Computed values

Q: What does r²SCAN give for scandium at the lanthanum position in low-temperature orthorhombic La2NiO4 (x_Sc = 25%) (remark: doubtful: the result may have an error that comes from the set-up or the analysis)?
A: The mean distance from the doped site to its 8 nearest neighbours is 2.392 Å.